crystal, symmetry, system, theory, remark, result
Ti4GaAlN2, #187, "temperature: 300, mass of: Ga, mass: 27.0", "Boltzmann equation in r2SCAN, with Ga's mass set to 27", "without scattering by electrons; metallic, and in good metals electrons carry most of the heat; the lattice part leaves out scattering by electrons, so may be too high", "average lattice thermal conductivity at room temperature (BTE, r2SCAN) with the atomic mass of one element changed 28.01 W/m·K; lattice thermal conductivity along the most conductive direction at room temperature (BTE, r2SCAN, atomic mass of one element changed) 32.55 W/m·K; minimum over directions of the lattice thermal conductivity κ_l at room temperature from r2SCAN Boltzmann transport with mass substitution on one element 18.92 W/m·K; lattice thermal conductivity anisotropy κ_max/κ_min at room temperature with one element's mass changed (BTE, r2SCAN) 1.72; r2SCAN BTE isotope-pure κ_ph at room temperature, averaged over directions, with one element assigned a different mass 30.25 W/m·K; r2SCAN phonon thermal conductivity in the a direction at room temperature from Boltzmann transport theory with one element's mass artificially altered 32.55 W/m·K"
Sr3Co(CN)3, #176, "temperature: 300, mass of: Sr, mass: 137.3", "Boltzmann equation in r2SCAN, with Sr's mass set to 137.3", -, "average lattice thermal conductivity at room temperature (BTE, r2SCAN) with the atomic mass of one element changed 2.09 W/m·K; lattice thermal conductivity along the most conductive direction at room temperature (BTE, r2SCAN, atomic mass of one element changed) 3.11 W/m·K; minimum over directions of the lattice thermal conductivity κ_l at room temperature from r2SCAN Boltzmann transport with mass substitution on one element 1.59 W/m·K; lattice thermal conductivity anisotropy κ_max/κ_min at room temperature with one element's mass changed (BTE, r2SCAN) 1.96; r2SCAN BTE isotope-pure κ_ph at room temperature, averaged over directions, with one element assigned a different mass 2.10 W/m·K; mean relative phonon linewidth at room temperature (BTE, r2SCAN, one element's mass changed) 3.50 %"